DFT results

## Ta₃Mo₂ (#166)
r²SCAN results
minimum Ta–Mo interatomic distance: 2.74 Å

## NaCu₂HfCl₈ (#2)
r²SCAN+U+rVV10 results
minimum Cu–Cl interatomic distance: 2.23 Å
minimum Hf–Cl interatomic distance: 2.42 Å
minimum Na–Cl interatomic distance: 2.70 Å